With r2SCAN meta-GGA, we obtain for La3Ir2Ga4 (space group C2/m) an interband contribution to ε2 at 0.5 eV of 66, an interband contribution to ε2 at 0.75 eV of 53, an interband contribution to ε2 at 1 eV of 43, an interband contribution to ε2 at 1.25 eV of 32, an interband contribution to ε2 at 1.5 eV of 25 and an interband contribution to ε2 at 2 eV of 13. With r2SCAN meta-GGA, we obtain for VAu7 (space group Fm-3m) an interband contribution to ε2 at 3 eV of 7.2 and an interband contribution to ε2 at 5 eV of 5.7. Calculations on Y3Mg3IrPdCu (space group P-6) with r2SCAN meta-GGA yield an interband contribution to ε2 at 0.5 eV of 93, an interband contribution to ε2 at 0.75 eV of 60, an interband contribution to ε2 at 1 eV of 42, an interband contribution to ε2 at 1.25 eV of 25, an interband contribution to ε2 at 1.5 eV of 21 and an interband contribution to ε2 at 2 eV of 17. With r2SCAN meta-GGA, we obtain for Sr2RhPt3Sn4 (space group P-4m2) an interband contribution to ε2 at 3 eV of 6.1 and an interband contribution to ε2 at 5 eV of 6.6. Calculations on La5PdSe4 (space group I4/mmm) with r²SCAN+rVV10 yield an interband contribution to ε2 at 0.5 eV of 54, an interband contribution to ε2 at 0.75 eV of 33, an interband contribution to ε2 at 1 eV of 17, an interband contribution to ε2 at 1.25 eV of 8.9, an interband contribution to ε2 at 1.5 eV of 5.1 and an interband contribution to ε2 at 2 eV of 4.5. With r2SCAN meta-GGA, we obtain for MgGaAl6 (space group Amm2) an interband contribution to ε2 at 0.5 eV of 184, an interband contribution to ε2 at 0.75 eV of 143, an interband contribution to ε2 at 1 eV of 60, an interband contribution to ε2 at 1.25 eV of 36, an interband contribution to ε2 at 1.5 eV of 32 and an interband contribution to ε2 at 2 eV of 32. Calculations on Zr4IrPt (space group P4/mcc) with r2SCAN meta-GGA yield an interband contribution to ε2 at 3 eV of 13 and an interband contribution to ε2 at 5 eV of 11. Calculations on HfTi2Nb2 (space group P2_1/m) with r2SCAN meta-GGA yield an interband contribution to ε2 at 0.5 eV of 135, an interband contribution to ε2 at 0.75 eV of 99, an interband contribution to ε2 at 1 eV of 67, an interband contribution to ε2 at 1.25 eV of 47, an interband contribution to ε2 at 1.5 eV of 32 and an interband contribution to ε2 at 2 eV of 20.